Computed values

formula	symmetry	functional	result
LaYNi4Si4	Cmmm	r²SCAN+rVV10	unit-cell volume (Z = 2) 308.1 Å³
In2Al	C2/m	PBEsol	unit-cell volume 272.5 Å³; number of atoms in the cell 12; volume per atom 22.71 Å³
Al3MoO6	R3	r²SCAN+U	unit-cell volume (hexagonal axes, 30 atoms) 282.3 Å³; volume per atom 9.410 Å³
Mg8O7(O2)	R-3m	r²SCAN	unit-cell volume (hexagonal axes) 485.5 Å³; number of atoms in the cell 51
VTiSiGe3	C2	PET-OMAD-S (machine-learned potential)	unit-cell volume (Z = 2) 173.0 Å³; volume per atom 14.42 Å³
rutile-type IrO2	-	LDA	unit-cell volume (Z = 2) 61.58 Å³; volume per atom 10.26 Å³
HfMoC	P3m1	LDA	unit-cell volume (Z = 1) 40.61 Å³
rock-salt HgTe	-	PET-OMat-S (machine-learned potential)	unit-cell volume (Z = 4) 232.5 Å³
In2Al2P3Sb	Cm	HSE06	unit-cell volume 398.9 Å³; number of formula units Z 2; volume per atom 24.93 Å³
La2CCl2	P-3m1	r²SCAN+D3(BJ)	unit-cell volume 129.6 Å³; number of formula units Z 1
Ba3PtO4	I4/mmm	LDA	unit-cell volume 277.0 Å³; number of formula units Z 2; volume per atom 17.31 Å³
L21 Rh2MnSn	-	BEEF-vdW	unit-cell volume (Z = 4) 253.1 Å³
TaNbO4	Cmmm	r²SCAN	unit-cell volume (12 atoms) 141.5 Å³
Hf2PtNiSi2	R3m	r²SCAN-L	unit-cell volume (hexagonal axes, 18 atoms) 312.8 Å³
La3PAs2	Immm	r²SCAN	unit-cell volume 349.6 Å³; number of formula units Z 2
SrMgS2	R-3m	r²SCAN+rVV10	unit-cell volume (hexagonal axes) 264.7 Å³; number of atoms in the cell 12
Ru4SiGe	Pmn21	r²SCAN+rVV10	unit-cell volume 159.2 Å³; number of formula units Z 2
Cs2NaYF6	Fm-3m	r²SCAN	unit-cell volume 734.7 Å³; number of formula units Z 4
B1 CaTe	-	PBE	unit-cell volume (Z = 4) 261.3 Å³; volume per atom 32.66 Å³
V5Pt	P-3m1	PBE	unit-cell volume 81.90 Å³; number of atoms in the cell 6; volume per atom 13.65 Å³
MoRh	P4/mmm	LDA	unit-cell volume 27.99 Å³; number of atoms in the cell 2
L12 Pt3Zn	-	r²SCAN	unit-cell volume (4 atoms) 59.12 Å³
CrCu11	P2/c	r²SCAN	unit-cell volume 280.3 Å³; number of atoms in the cell 24; volume per atom 11.68 Å³
Ba2ZrTiO6	Fm-3m	SevenNet-0 (machine-learned potential)	unit-cell volume (40 atoms) 567.6 Å³
Ag2InGaTe4	I-4	HSE06	unit-cell volume 520.3 Å³; number of formula units Z 2; volume per atom 32.52 Å³
B1 SrSe	-	PBE	unit-cell volume 249.3 Å³; number of atoms in the cell 8
TlBa2TeO6	Fm-3m	PBEsol	unit-cell volume (40 atoms) 619.6 Å³
La2B3C	Imm2	r²SCAN	unit-cell volume (12 atoms) 154.7 Å³
In4PAs2Sb	I-42m	GFN1-xTB (tight binding)	unit-cell volume 465.0 Å³; number of atoms in the cell 16
TiRh4Al5	P4/mmm	MS-B86bl	unit-cell volume (Z = 1) 139.3 Å³
C4H15B11Br6Sn	P-1	rVV10	unit-cell volume 985.3 Å³; number of formula units Z 2; volume per atom 13.32 Å³
Cs2NaFe(CN)6	P21/c	r²SCAN	unit-cell volume 629.1 Å³; number of formula units Z 2